Within r2SCAN meta-GGA, Mg<sub>2</sub>NF in I4<sub>1</sub>/amd, no. 141 is found to have a volume of the conventional unit cell (16 atoms) of 173.8 Å³. SrYZn in P4/nmm, no. 129 was studied in DFT (PBEsol), where its volume of the conventional unit cell equals 185.6 Å³ and its number of formula units Z equals 2. Within r2SCAN meta-GGA, GdMgPt in P-62m, no. 189 is found to have a volume of the conventional unit cell of 194.3 Å³, a number of formula units Z of 3 and a volume per atom of 21.59 Å³. Within r²SCAN+rVV10, Mn3CoP3 in C2/m is found to have a volume of the conventional unit cell of 364.3 Å³ and a number of formula units Z of 4.